| crystal | space group | functional | result |
|---|---|---|---|
| Na2CuSbS3 | P21/c, #14 | r2SCAN | Cu–S nearest-neighbor distance 2.26 Å; Sb–S nearest-neighbor distance 2.40 Å; Na–S nearest-neighbor distance 2.81 Å |
| RbUNbO6 | Imma | r2SCAN | formation enthalpy -2.97 eV per atom |